Computed values

Task: estimate the r²SCAN result for PdRhZr in Cmmm, orthorhombic.
Answer: ⟨q_Bader⟩(Zr) 1.69 e, ⟨q_Bader⟩(Rh) -1.08 e and ⟨q_Bader⟩(Pd) -0.62 e

Task: estimate the r²SCAN result for Ti3Mn4Ge4 in Immm.
Answer: ΔEf -0.38 eV per atom

Q: What does r²SCAN give for Ni2PdPt8 in C2/m?
A: The ΔEf is -0.07 eV per atom.

Q: What does r2SCAN+rVV10 give for tetragonal copper chromite(110) surface in I41/amd, tetragonal?
A: The γ_surf is 1.73 J m-2.

Task: estimate the r2SCAN+rVV10 result for amorphous La0.57Hf0.43O1.71 (remark: a learned potential made the glass).
Answer: mass density ρm 7.528 g/cm³, Young's modulus E 99.712 GPa, mean cationic coordination number ⟨CN⟩ 6.585, average distance between bonded atoms 2.332 angstrom and formation energy E_f -3.755 eV per atom

Task: estimate the PET-OMat-S (machine-learned potential) result for Al2Zr2TeSe in P4mm (+1% biaxial strain in the (110) plane).
Answer: average volume per atom 22.3 A^3/atom

Task: estimate the HSE result for TaSiP in P4/nmm, tetragonal.
Answer: theoretical VBM–CBM gap 0.00 eV

Q: What does r²SCAN give for Ni9MgCa2 in R-3m, rhombohedral?
A: The Ni 3d PDOS per atom integrated over occupied states is 8.9 and the normalized first moment of the occupied Ni 3d projected density of states about EF is -1.86 eV.

Q: What does GGA-PBEsol give for SnBi2CaO6 in R3, rhombohedral (under uniaxial strain of +0.5% in the [11-20] direction) (remark: without LO-TO splitting)?
A: The highest-frequency Γ mode without LO–TO splitting is 593 cm^-1.

Task: estimate the r²SCAN result for GaIn2La in P4/mmm, tetragonal.
Answer: average volume per atom 25.4 A^3/atom

Task: estimate the r²SCAN result for Y3InO6 in Cmc21.
Answer: O 2p PDOS per atom integrated over occupied states 4.9 and band center ε_2p − E_VBM of occupied O states -1.53 eV

Q: What does r²SCAN give for Sn3Nb in Imm2, orthorhombic?
A: The Nb 4d PDOS per atom integrated over occupied states is 4.4, the normalized first moment of the occupied Nb 4d projected density of states about EF is -1.99 eV, the Sn 5s PDOS per atom integrated over occupied states is 1.4, the normalized first moment of the occupied Sn 5s projected density of states about EF is -7.24 eV, the Sn 5p PDOS per atom integrated over occupied states is 2.5 and the normalized first moment of the occupied Sn 5p projected density of states about EF is -3.35 eV.

Q: What does HSE give for Ga4InAlP2As4 in C222, orthorhombic?
A: The average volume per atom is 22.9 A^3/atom.

Task: estimate the r2SCAN+U result for AlInMnF6 in P312, trigonal.
Answer: conduction-band effective mass 0.95 m_0

Q: What does AM05 give for Cr5Ge3 in I4/mcm, tetragonal?
A: The net magnetization is 0.00 μ_B/atom.

Task: estimate the r²SCAN result for MgVNi6 in P4/mmm.
Answer: theoretical VBM–CBM gap 0.00 eV

Task: estimate the r2SCAN+U result for VTiO4 in Cm, monoclinic.
Answer: net magnetization 0.17 μ_B/atom

Task: estimate the r²SCAN result for SnSrP in P4/nmm, tetragonal.
Answer: phonon energy at 50% accumulation of the 77 K electrical resistivity 7.8 meV

Q: What does r2SCAN+rVV10 give for PdGa2I4Br2Cl2 in C2/m?
A: The EFG Vzz (Cl) is 19.4 ×10²¹ V/m², the η of the EFG at Cl is 0.01, the modulus of the chlorine nuclear quadrupole coupling e²Qq/h is 38.4 MHz and the frequency of the uppermost Cl NQR line is 19.2 MHz.

Task: estimate the r²SCAN result for OsSbSe in P21/c, monoclinic (T/K = 300).
Answer: lattice contribution to the thermal conductivity 21 W/m·K, lattice thermal conductivity without isotope scattering 22 W/m·K, κ_lat (grain size 100 nm) 10 W/m·K, lattice component of thermal diffusivity 11 mm²/s, isochoric volumetric heat capacity 1.93 MJ/(m³ K) and heat-capacity-weighted relative anharmonic linewidth (% of phonon frequency) 0.24

Task: estimate the r2SCAN+U result for Ti2LiO4 in P-1, triclinic.
Answer: compression modulus 93 GPa

Q: What does r²SCAN give for Pd8Zr in I4/mmm, tetragonal (at p = 4 GPa)?
A: The DOS within ~0.2 eV of EF is 0.866 states/eV per atom.

Task: estimate the r2SCAN+SOC result for valence-band holes in AlSrGeF in P4/nmm, tetragonal (remark: The undoped crystal's own electrons and holes change the coefficient by 10 μV/K or more up to 10²⁰ per cm³ at 300 K, up to 10²⁰ at 600 K and up to 10²¹ at 900 K, and the second set's often at heavier doping and lower temperature too. Those values hang on the overlap, and on giving electrons and holes the same relaxation time. r2SCAN can close a real gap. HSE06 gives these bands no gap).
Answer: thermoelectric power (TEP) at 600 K with doping of 1e+18 per cubic centimetre 53 μV K⁻¹, thermoelectric power (TEP) at 600 K with doping of 1e+19 per cubic centimetre 56 μV K⁻¹, thermoelectric power (TEP) at 600 K with doping of 1e+20 per cubic centimetre 80 μV K⁻¹ and thermoelectric power (TEP) at 600 K with doping of 1e+21 per cubic centimetre 70 μV K⁻¹

Task: estimate the r2SCAN+rVV10 result for MoSe4Cl in P-1, triclinic.
Answer: average volume per atom 24.2 A^3/atom

Task: estimate the Boltzmann equation in the hybrid HSE06 result for Be4MoO7 in P63mc (temperature: 300).
Answer: mean phonon thermal conductivity at 300 K from Boltzmann transport with the HSE06 hybrid functional 27.04 W/m·K, lattice thermal conductivity along the least conductive direction at 300 K (BTE, HSE06) 25.97 W/m·K, highest-to-lowest directional ratio of lattice thermal conductivity κl at 300 K obtained by solving the BTE with HSE06 1.12, average phonon linewidth-to-frequency ratio at 300 K from the Boltzmann transport equation with HSE06 0.77 % and κC/(κP + κC) at 300 K (phonon BTE, HSE06) 1.91 %

Q: What does G0W0 from PBE give for rhombohedral CsGeCl3 in R3m (on the r2SCAN+rVV10 structure)?
A: The theoretical minimum direct band gap is 3.17 eV.

Q: What does r2SCAN+rVV10 give for LiPa2Br11 in Ibam?
A: The Pa–Br nearest-neighbor distance is 2.63 angstrom and the Li–Br nearest-neighbor distance is 2.67 angstrom.

Task: estimate the r2SCAN+rVV10 result for LiUBr4 in C2/m.
Answer: electron m* (∥ b) 0.78 m_0, electron m* at 6° relative to the a axis 1.1 m_0 and electron effective mass at 6° from c* 14 m_0

Task: estimate the r²SCAN result for NiMgSc(010) surface in Cmcm, orthorhombic (outermost layer Mg, subsurface Sc).
Answer: E_vac − EF 3.50 eV

Task: estimate the r2SCAN+rVV10 result for amorphous Zr77Nb23 oxide (remark: a learned potential made the glass; this method failed its lab check; its conductivities tend to be low).
Answer: κAF(600 K) 1.18 W/m·K

Task: estimate the optB86b-vdW+U result for Cu at the Ge position in ilmenite-type zinc metagermanate in R-3, rhombohedral (1 out of 8).
Answer: M_tot per cell 1.001 Bohr magnetons and largest local magnetic moment (spin contribution) 0.556 Bohr magnetons

Task: estimate the r2SCAN+U result for MnMgB2O5 in P-1, triclinic.
Answer: B/G ratio 2.37, speed of longitudinal sound waves 7.60 km s⁻¹, S-wave velocity VS 3.95 km s⁻¹, Debye sound velocity vD 4.42 km s⁻¹, Debye characteristic temperature 612 K and minimum lattice thermal conductivity κ_min 1.9 W/m·K